Pt2LaBaSb2 in P-3m1, No. 164 by r²SCAN+rVV10 => energy above the convex hull 0.0 meV atom⁻¹, cohesive energy (E_coh) 5.27 eV per atom, total density of states (TDOS) at E_F 0.26 per eV per atom, γ_bare 3.66 mJ/(mol K²), density ρ 9.20 g/cm³, ΔH_f (incl. SOC) -1.196 eV per atom
Cu2YSi2 in P4/nmm, No. 129 by r2SCAN => energy above the convex hull 74 meV atom⁻¹, cohesive energy (E_coh) 4.81 eV per atom, total density of states (TDOS) at E_F 0.32 per eV per atom, γ_bare 3.80 mJ/(mol K²), density ρ 5.80 g/cm³
RhMgAs in P-62m, No. 189 by r2SCAN => energy above the convex hull 59 meV atom⁻¹, cohesive energy (E_coh) 3.99 eV per atom, total density of states (TDOS) at E_F 0.31 per eV per atom, γ_bare 2.16 mJ/(mol K²), density ρ 7.00 g/cm³
Rb5OBr in C2/c, No. 15 by r²SCAN+rVV10 => energy above the convex hull 78 meV atom⁻¹, cohesive energy (E_coh) 2.20 eV per atom, total density of states (TDOS) at E_F 0.34 per eV per atom, γ_bare 5.53 mJ/(mol K²), density ρ 2.43 g/cm³
AuPd6Fe3 in P21/m, No. 11 by r2SCAN => energy above the convex hull 40 meV atom⁻¹, cohesive energy (E_coh) 4.32 eV per atom, total density of states (TDOS) at E_F 0.52 per eV per atom, γ_bare 12.2 mJ/(mol K²), density ρ 11.36 g/cm³, ΔH_f (incl. SOC) -0.120 eV per atom
Al2Au6Cr in Fmmm, No. 69 by r2SCAN => energy above the convex hull 2 meV atom⁻¹, cohesive energy (E_coh) 3.72 eV per atom, total density of states (TDOS) at E_F 0.25 per eV per atom, γ_bare 5.40 mJ/(mol K²), density ρ 14.41 g/cm³, ΔH_f (incl. SOC) -0.269 eV per atom
Ga2IrRh in P4/mmm, No. 123 by r2SCAN => energy above the convex hull 1 meV atom⁻¹, cohesive energy (E_coh) 5.14 eV per atom, total density of states (TDOS) at E_F 0.34 per eV per atom, γ_bare 3.20 mJ/(mol K²), density ρ 13.18 g/cm³, ΔH_f (incl. SOC) -0.569 eV per atom
AuCoSe2 in P63/mmc, No. 194 by r2SCAN => energy above the convex hull 0.0 meV atom⁻¹, cohesive energy (E_coh) 3.56 eV per atom, total density of states (TDOS) at E_F 0.06 per eV per atom, γ_bare 0.56 mJ/(mol K²), density ρ 8.72 g/cm³, ΔH_f (incl. SOC) -0.247 eV per atom
In2Ag4La3 in C2/m, No. 12 by r2SCAN => energy above the convex hull 38 meV atom⁻¹, cohesive energy (E_coh) 3.54 eV per atom, total density of states (TDOS) at E_F 0.76 per eV per atom, γ_bare 16.20 mJ/(mol K²), density ρ 7.71 g/cm³
TiCu2 in P6/mmm by r2SCAN => energy above the convex hull 23 meV atom⁻¹, cohesive energy (E_coh) 4.26 eV per atom, total density of states (TDOS) at E_F 0.62 per eV per atom, γ_bare 4.38 mJ/(mol K²), density ρ 7.46 g/cm³
VBeNaSe3 in Cmcm, No. 63 by r2SCAN => energy above the convex hull 53 meV atom⁻¹, cohesive energy (E_coh) 3.88 eV per atom, total density of states (TDOS) at E_F 0.05 per eV per atom, γ_bare 0.72 mJ/(mol K²), density ρ 4.35 g/cm³
ZnIrY2 in Amm2, No. 38 by r2SCAN => energy above the convex hull 43 meV atom⁻¹, cohesive energy (E_coh) 4.87 eV per atom, total density of states (TDOS) at E_F 0.67 per eV per atom, γ_bare 6.28 mJ/(mol K²), density ρ 8.11 g/cm³, ΔH_f (incl. SOC) -0.652 eV per atom
PdMgSi2 in P21/m, No. 11 by r2SCAN => energy above the convex hull 111 meV atom⁻¹, cohesive energy (E_coh) 4.10 eV per atom, total density of states (TDOS) at E_F 0.23 per eV per atom, γ_bare 2.12 mJ/(mol K²), density ρ 4.72 g/cm³
CrCuBaSe3 in Cmcm, No. 63 by r2SCAN => energy above the convex hull 37 meV atom⁻¹, cohesive energy (E_coh) 4.01 eV per atom, total density of states (TDOS) at E_F 0.07 per eV per atom, γ_bare 1.08 mJ/(mol K²), density ρ 5.95 g/cm³
SnVMn2 in Fm-3m, No. 225 by r2SCAN => energy above the convex hull 0.0 meV atom⁻¹, cohesive energy (E_coh) 3.78 eV per atom, total density of states (TDOS) at E_F 0.19 per eV per atom, γ_bare 1.76 mJ/(mol K²), density ρ 7.25 g/cm³, ΔH_f (incl. SOC) -0.178 eV per atom
Hf2Co2Ir2ZnAl in P-4m2 by r2SCAN => energy above the convex hull 35 meV atom⁻¹, cohesive energy (E_coh) 5.89 eV per atom, total density of states (TDOS) at E_F 0.25 per eV per atom, γ_bare 4.72 mJ/(mol K²), density ρ 13.4 g/cm³, ΔH_f (incl. SOC) -0.707 eV per atom
TiTa3Mn4 in P4/mmm by r2SCAN => energy above the convex hull 13 meV atom⁻¹, cohesive energy (E_coh) 5.30 eV per atom, total density of states (TDOS) at E_F 0.54 per eV per atom, γ_bare 10.16 mJ/(mol K²), density ρ 12.13 g/cm³, ΔH_f (incl. SOC) -0.131 eV per atom
La2ScPt4Al3 in P-4m2 by r2SCAN => energy above the convex hull 50 meV atom⁻¹, cohesive energy (E_coh) 5.72 eV per atom, total density of states (TDOS) at E_F 0.64 per eV per atom, γ_bare 15.1 mJ/(mol K²), density ρ 9.70 g/cm³, ΔH_f (incl. SOC) -1.166 eV per atom
La6P2NTe3 in C2/m by r²SCAN+rVV10 => energy above the convex hull 70 meV atom⁻¹, cohesive energy (E_coh) 5.52 eV per atom, total density of states (TDOS) at E_F 0.47 per eV per atom, γ_bare 13.2 mJ/(mol K²), density ρ 6.24 g/cm³, ΔH_f (incl. SOC) -1.789 eV per atom
RuCoLa2 in P21/m, No. 11 by r2SCAN => energy above the convex hull 165 meV atom⁻¹, cohesive energy (E_coh) 4.80 eV per atom, total density of states (TDOS) at E_F 0.67 per eV per atom, γ_bare 6.36 mJ/(mol K²), density ρ 7.33 g/cm³
Ru5Mg2SiP2 in P4/mbm, No. 127 by r2SCAN => energy above the convex hull 7 meV atom⁻¹, cohesive energy (E_coh) 5.19 eV per atom, total density of states (TDOS) at E_F 0.43 per eV per atom, γ_bare 10.2 mJ/(mol K²), density ρ 7.68 g/cm³
IrRh3Ge4 in Pm, No. 6 by r2SCAN => energy above the convex hull 0.0 meV atom⁻¹, cohesive energy (E_coh) 5.38 eV per atom, total density of states (TDOS) at E_F 0.46 per eV per atom, γ_bare 8.64 mJ/(mol K²), density ρ 10.79 g/cm³, ΔH_f (incl. SOC) -0.499 eV per atom
TaMnRuSi in F-43m by r2SCAN => energy above the convex hull 83 meV atom⁻¹, cohesive energy (E_coh) 6.02 eV per atom, total density of states (TDOS) at E_F 0.013 per eV per atom, γ_bare 0.12 mJ/(mol K²), density ρ 11.43 g/cm³, ΔH_f (incl. SOC) -0.481 eV per atom
RuMo5Nb6 in Immm, No. 71 by r2SCAN => energy above the convex hull 0.0 meV atom⁻¹, cohesive energy (E_coh) 6.28 eV per atom, total density of states (TDOS) at E_F 0.55 per eV per atom, γ_bare 15.6 mJ/(mol K²), density ρ 9.53 g/cm³